Computed values

## orthorhombic Mo3Nb2Ta (No. 65)
r²SCAN results
cell volume (Z = 2): 200.2 Å³
volume per atom: 16.69 Å³

## Ta5Mn3 (P4/mmm)
r²SCAN results
cell volume: 121.1 Å³
number of formula units Z: 1